Simulation summary

| Formula | Symmetry | Case | Method | Remark | Result |
|---|---|---|---|---|---|
| Cu1 Li1 S4 Sc2 | I-42m, tetragonal | - | mBJ | - | mean electron effective mass 1.49 electron masses |
| Bi3 Sb1 Se6 | P2₁/m, monoclinic | - | r2SCAN+SOC | The undoped crystal's own electrons and holes change the coefficient by 10 μV/K or more up to 10¹⁸ per cm³ at 600 K and up to 10¹⁹ at 900 K, and the second set's often at heavier doping and lower temperature too. Those values, of which some even have their sign reversed, hang on the gap, and on giving electrons and holes the same relaxation time. r2SCAN usually makes a gap too narrow. HSE06 gives these bands a gap of 0.86 eV | undoped conductivity over relaxation time (best conducting, 600 K) 0.028 ×10¹⁸ per Ω m s; undoped conductivity over relaxation time (best conducting, 900 K) 0.38 ×10¹⁸ per Ω m s; undoped conductivity over relaxation time (second, 600 K) 0.012 ×10¹⁸ per Ω m s; undoped conductivity over relaxation time (second, 900 K) 0.14 ×10¹⁸ per Ω m s; undoped conductivity over relaxation time (third, 600 K) 0.0043 ×10¹⁸ per Ω m s; undoped conductivity over relaxation time (third, 900 K) 0.053 ×10¹⁸ per Ω m s |
| LiVO(PO4) | Pnma | - | r2SCAN+U | - | largest atomic moment 0.73 μB; magnetisation 0.00 T; lead of parallel spins over the best other order -2 meV per magnetic atom |
| Hf2ZrN2 | R3m | - | r²SCAN | - | resistivity times mean free path, ρλ (along c) 11.98 10⁻¹⁶ Ω m² |
| As2 Ba2 Ni1 | P6₃/mmc, hexagonal | - | r²SCAN | - | net magnetic moment 0.26 μB per atom |
| cubic Mg₂Si | - | (3 3 1) face, Mg termination above Si, from the bulk band edges | r²SCAN | - | surface electron affinity 3.35 eV |
| Fm-3m CaF2(110) on P21/m In6S7(101) | - | - | r2SCAN+rVV10 | - | work of separation 0.394 J/m²; shortest distance across 2.24 Å; interface dipole -1.48 eV |
| H2 Mg1 Ni1 | P4/mmm, tetragonal | - | HSE06 | - | calculated band gap 0.00 eV |
| Y2PdAuAl4 | Amm2 | neutral Y vacancy (next to 10 Al, 2 Au, 3 Pd and 2 Y), 32-atom cell, from the pure elements | PET-OMat-S (machine-learned potential) | - | formation energy 2.78 eV |
| Ag1 Rb1 S3 Th1 | Cmcm, orthorhombic | - | r2SCAN+rVV10 | - | hole mass (along a) 0.94 m_e; hole mass (along c) 2.0 m_e; hole mass (along b) 7.4 m_e |
| Au4 Ca1 Sb1 | F-43m, cubic | - | r²SCAN | - | wavelength (dip in reflectance) 540 nm; reflectance (dip in reflectance) 50 % |
| La2NH3 | C2/m | - | r²SCAN | - | energy above hull 0.0 meV/atom; cohesive energy 4.28 eV/atom; density 5.03 g/cm³ |
| a-Si₀.₆₅La₀.₃₅O₀.₆₄₄N₀.₇₈₇ | - | - | r2SCAN+rVV10 | a learned potential made the glass | harmonic heat capacity (500 K) 0.567 J/(g K); harmonic heat capacity (600 K) 0.598 J/(g K) |
| Hg1 In4 Te7 | C2, monoclinic | - | r2SCAN+rVV10 | - | net magnetic moment 0.00 μB per atom |
| NiPd(BO3)2 | R-3 | - | r2SCAN+U and HSE06 | - | electronic permittivity 5.50; ionic permittivity 3.00; refractive index 2.34; birefringence 0.306; reflectance below the gap 0.162; electronic polarisability 12.9 Å³ per formula unit |
| S1 Se2 Sr3 | Immm, orthorhombic | p-type carriers | r2SCAN+SOC | - | Seebeck coefficient at 300 K (doping 1e+18 per cm³) 500 μV/K; Seebeck coefficient at 300 K (doping 1e+19 per cm³) 308 μV/K; Seebeck coefficient at 300 K (doping 1e+20 per cm³) 141 μV/K; Seebeck coefficient at 300 K (doping 1e+21 per cm³) 45 μV/K |
| Ca5VN5 | Pbcm | - | r²SCAN | - | formation energy -1.28 eV per atom |
| saltonseaite (K₃NaMnCl₆) | R-3c, rhombohedral | - | r2SCAN+U+rVV10 shifted to the HSE06 gap | - | refractive index at 589 nm (across c) 1.65; refractive index at 589 nm (along c) 1.66 |
| R-3m As(0001) on top of I-42m Cu₂HgGeS₄(110) | - | - | r2SCAN+rVV10 with HSE06 band edges | this method failed a lab check: a barrier's change between two metals on one substrate | electron barrier 0.0676 eV; hole barrier 1.02 eV |
| c-Si | - | pair made of a substitutional B dopant and a substitutional N dopant | r²SCAN | - | binding energy (positive if they attract) (B_Si(-1) + N_Si(+1) → B_Si–N_Si(0)) 0.58 eV; binding energy (positive if they attract) (B_Si(-1) + N_Si(0) → B_Si–N_Si(-1)) 0.09 eV |
| Ga2 Ge1 Mg1 | P4/mmm, tetragonal | - | r²SCAN | - | absorption of a small sphere in water (400 to 700 nm) 5.8 μm²/μm³; absorption of a small sphere in water (700 to 1350 nm) 1.1 μm²/μm³ |
| Ba3Zn2Sn7 | Cmmm | - | r²SCAN | - | mean Bader basin volume (Ba) 28.0 Å³; mean Bader basin volume (Zn) 19.9 Å³; mean Bader basin volume (Sn) 33.4 Å³ |
| LaVSe4 | P-1 | - | r2SCAN+rVV10 | - | energy above hull 137 meV/atom; cohesive energy 4.64 eV/atom; density 4.83 g/cm³ |
| As1 Ga1 O4 | C222₁, orthorhombic | - | PBEsol | - | shear modulus (Hill average) 19.01 GPa; Young's modulus (Hill average) 41.05 GPa; Poisson's ratio (Hill average) 0.080; longitudinal speed of sound in a polycrystal 3.292 km/s; transverse speed of sound in a polycrystal 2.225 km/s |